## In2AlAsP3H3 (Cmc21)
HSEsol results
net magnetic moment μ: 0.00 Bohr magnetons per atom

## orthorhombic MnCrTi (Amm2)
r²SCAN results
net magnetic moment μ: 0.00 Bohr magnetons per atom

## cubic Al₃Ru₄Ti (Im3̄m)
r²SCAN results
net magnetic moment μ: 0.00 Bohr magnetons per atom

## monoclinic double perovskite strontium yttrium niobate
r²SCANh results
net magnetic moment μ: 0.00 Bohr magnetons per atom

## TlV3O9 (C2/m)
r²SCAN+rVV10 results
net magnetic moment μ: 0.00 Bohr magnetons per atom

## rhombohedral CuNi (R3̄m)
PBEsol+SOC results
net magnetic moment μ: 0.19 Bohr magnetons per atom

## tetragonal AgGdSe₂ (I4₁md)
r²SCAN+rVV10 results
net magnetic moment μ: 0.00 Bohr magnetons per atom

## CsCl-type cobalt monosilicide (Pm3̄m), opposite spins on successive (001) layers
WC results
net magnetic moment μ: 0.00 Bohr magnetons per atom

## cubic GaSc₃C (Pm3̄m)
r²SCAN results
net magnetic moment μ: 0.00 Bohr magnetons per atom

## rhombohedral CrTlF₆ (R3̄), (0001) plane strained biaxially by +1.5%
r²SCAN+rVV10 results
net magnetic moment μ: 0.38 Bohr magnetons per atom

## monoclinic SbO₅As (C2/c)
r²SCAN results
net magnetic moment μ: 0.00 Bohr magnetons per atom

## orthorhombic Ni₂PtCo₂Mn₃ (Fmm2)
GGA-PBEsol results
remark: doubtful
net magnetic moment μ: 0.00 Bohr magnetons per atom

## monoclinic C₁₂H₁₀Br₂FeN₂O₆ (P2₁/c)
r²SCAN+rVV10 results
net magnetic moment μ: 0.12 Bohr magnetons per atom

## LiMnAu6 (Fm-3m)
r²SCAN results
net magnetic moment μ: 0.00 Bohr magnetons per atom

## orthorhombic FeCa₃N₃(001) surface (Cmcm), 12.4-Å-thick slab
HISS results
net magnetic moment μ: 0.43 Bohr magnetons per atom

## Cs3PaU2Se6 (C2/m)
r²SCAN+rVV10 results
net magnetic moment μ: 0.00 Bohr magnetons per atom